LaIrGe3 [I4mm, tetragonal] by r2SCAN, harmonic, at constant volume => r2SCAN harmonic phonon heat capacity at 298 K 119.0 J/(mol K)
Sr3LaPt8 [R3m, rhombohedral] by DFT (r2SCAN) => energy above the convex hull 2 meV atom⁻¹, crystal binding energy relative to isolated atoms 5.56 eV/atom, electronic DOS g(EF) 0.88 per eV per atom, γ_band 24.8 mJ/(mol K²), calculated density 13.63 g cm⁻³, formation energy E_f calculated with spin–orbit coupling (SOC) -0.967 eV/atom
CaAg2Te2 [P-3m1, trigonal] by PET-OMAD-S (machine-learned potential) => S(298.15 K) 238.45 J/(mol K)
SrNi2Sb2 [P4/nmm] by PBEsol+DMFT => Sommerfeld coefficient γ 9.205 mJ/(mol K²)
NiCu6Au12 [R-3, rhombohedral] by DFT (r2SCAN) => energy above the convex hull 46 meV atom⁻¹, crystal binding energy relative to isolated atoms 3.63 eV/atom, electronic DOS g(EF) 0.33 per eV per atom, γ_band 14.8 mJ/(mol K²), calculated density 15.92 g cm⁻³, formation energy E_f calculated with spin–orbit coupling (SOC) -0.011 eV/atom
V12ZnSn3 [Pmmm, orthorhombic] by DFT (r2SCAN) => energy above the convex hull 21 meV atom⁻¹, crystal binding energy relative to isolated atoms 4.31 eV/atom, electronic DOS g(EF) 0.54 per eV per atom, γ_band 20.5 mJ/(mol K²), calculated density 6.96 g cm⁻³, formation energy E_f calculated with spin–orbit coupling (SOC) -0.101 eV/atom
CuSbS3 [R-3, rhombohedral] by r2SCAN+rVV10 => vibrational entropy at 50 K 15.0 J/(mol K), vibrational entropy at 100 K 46.0 J/(mol K), vibrational entropy at 200 K 104.0 J/(mol K), vibrational entropy at 298 K 147.0 J/(mol K), vibrational entropy at 600 K 229.5 J/(mol K), vibrational entropy at 1000 K 292.0 J/(mol K)
NiPt [Pmma, orthorhombic], double counting: fixed, bands: pbesol, kelvin: 600 by PBEsol+DMFT at 600 K with a fixed double counting => magnetic-ion PDOS normalized to the total DOS at the poorer DMFT gap edge (0 when the gap is absent or determined by a wide band) 0.00 %, electronic heat capacity coefficient by DMFT 16.6 mJ/(mol K²) [measured: Pt0.5Ni0.5 (alloy, disordered fcc, Fm-3m): Sommerfeld coefficient = 12.81 mJ/(mol K²) (polycrystal, disordered, low-temperature specific heat)]
LaIr3Cu2 [P6/mmm, hexagonal] by DFT (r2SCAN) => energy above the convex hull 17 meV atom⁻¹, crystal binding energy relative to isolated atoms 5.89 eV/atom, electronic DOS g(EF) 0.53 per eV per atom, γ_band 7.44 mJ/(mol K²), calculated density 13.97 g cm⁻³, formation energy E_f calculated with spin–orbit coupling (SOC) -0.390 eV/atom
Sc2TiO5 [Cmc2_1, orthorhombic] by DFT (r2SCAN) => vibrational entropy at 50 K 4.0 J/(mol K), vibrational entropy at 100 K 23.2 J/(mol K), vibrational entropy at 200 K 78.4 J/(mol K), vibrational entropy at 298 K 131.2 J/(mol K), vibrational entropy at 600 K 248.8 J/(mol K), vibrational entropy at 1000 K 345.6 J/(mol K)
Ta2W4Ru [R-3m] by PBEsol+DMFT => Sommerfeld coefficient γ 10.409 mJ/(mol K²)
Co2GaGe2 [P-3m1, trigonal] by PBEsol+DMFT => Sommerfeld coefficient γ 4.560 mJ/(mol K²)